First-principles data

Y4C3 (No. 220), free carriers (electrons) by HSE06 with spin–orbit coupling => maximum power factor divided by relaxation time at room temperature 7.0 ×10¹⁰ W/(m K² s), maximum power factor divided by relaxation time at 600 K 18 ×10¹⁰ W/(m K² s), maximum power factor divided by relaxation time at 900 K 31 ×10¹⁰ W/(m K² s)